Computed values

At the HISS level, ScNbW4 in F-43m (with the lattice vectors of ScZrW4) shows a density of states within about 0.2 eV of the Fermi energy of 0.261 states/eV per atom.

According to hybrid DFT (HSE06), Li2SrCaSb2 in P-3m1 has a computed band gap of 0.98 eV.

At the hybrid DFT (HSE06) level, Zn on the Sn site (Zn_{Sn}) in ilmenite ZnSnO3 shows a (+/0) donor level above the valence band of 0.84 eV, a (+/0) donor level below the conduction band of 2.51 eV, a (0/-) acceptor level above the valence band of 0.97 eV, a (0/-) acceptor level below the conduction band of 2.38 eV, a (-/2-) double acceptor level above the valence band of 1.29 eV and a (-/2-) double acceptor level below the conduction band of 2.07 eV.

At the DFT (r2SCAN) level, PtAgZn6 in P-6m2 shows a ρλ along the worst axis of 10.3 ×10⁻¹⁶ Ω m².

According to DFT (r2SCAN), the (111) antiperovskite Ca3PbO surface (top layer half a plane of O, then Ca3Pb) has a specific surface energy of 1.08 J/m^2.

According to r2SCAN + spin-orbit coupling, Ag8SF6 in R-3 (remark: The undoped crystal's own electrons and holes change the coefficient by 10 μV/K or more up to 10¹⁸ per cm³ at 300 K, up to 10²⁰ at 600 K and up to 10²⁰ at 900 K, and the second set's often at heavier doping and lower temperature too. Those values, of which some even have their sign reversed, hang on the gap, and on giving electrons and holes the same relaxation time. r2SCAN usually makes a gap too narrow. HSE06 gives these bands a gap of 1.08 eV) has an intrinsic Seebeck coefficient along the a axis at 300 K of -299 μV/K, an intrinsic Seebeck coefficient along the a axis at 600 K of -172 μV/K, an intrinsic Seebeck coefficient along the a axis at 900 K of -140 μV/K, an intrinsic Seebeck coefficient along the c axis at 300 K of -271 μV/K, an intrinsic Seebeck coefficient along the c axis at 600 K of -175 μV/K and an intrinsic Seebeck coefficient along the c axis at 900 K of -151 μV/K.

At the DFT (r2SCAN) level, KTiHF6 in P1 shows a Ti quadrupolar coupling magnitude of 31.1 MHz, a Ti NQR frequency ν_NQR (highest line) of 6.27 MHz, an EFG V_zz (H) of 1.25 ×10²¹ V/m², a hydrogen electric field gradient (EFG) asymmetry parameter of 0.07, a H quadrupolar coupling magnitude of 0.087 MHz and a H NQR frequency ν_NQR (highest line) of 0.066 MHz.

According to MACE-MPA-0 (machine-learned potential), MgHg3O4 in I4/mmm has a wavenumber of the lowest-lying optical phonon at the Brillouin zone centre (negative if imaginary) of 43.82 cm-1.